Q: What does PET-OMAD-S (machine-learned potential) give for GaLiSe<sub>2</sub> in Cm, #8?
A: The volume of the unit cell is 183.3 Å³ and the number of formula units Z is 2.

Task: estimate the r2SCAN+D4 result for BiCdO2I in P21/m.
Answer: volume of the unit cell 222.4 Å³ and number of formula units Z 2